Simulation summary

zinc tantalum nitride Zn<sub>2</sub>TaN<sub>3</sub> (#36), interstitial iron atom; r²SCAN, against HSE06's band edges; defect's donor level, below the conduction-band bottom 1.00 eV; defect's acceptor level, above the valence-band top 3.31 eV; defect's deepest level, from the nearer band edge 1.72 eV
Ac1 As1 Ba2 O8 Zr3 (#129), interstitial hydrogen atom; r²SCAN, against HSE06's band edges; defect's donor level, below the conduction-band bottom 0.77 eV; defect's acceptor level, above the valence-band top 1.13 eV; defect's deepest level, from the nearer band edge 0.77 eV; formation energy of interstitial H⁺ at the valence-band top 0.41 eV
ordered Sb<sub>2</sub>Se<sub>2.25</sub>S<sub>0.75</sub> (#2), interstitial nickel atom; r²SCAN+rVV10, against HSE06's band edges; defect's donor level, below the conduction-band bottom 0.77 eV; defect's deepest level, from the nearer band edge 0.71 eV
Ag4 Cd1 Ge2 S7 (#9), interstitial hydrogen atom; r²SCAN, against HSE06's band edges; defect's donor level, below the conduction-band bottom 0.36 eV; defect's deepest level, from the nearer band edge 0.36 eV; defect's acceptor level, above the valence-band top 1.49 eV; formation energy of interstitial H⁺ at the valence-band top 0.14 eV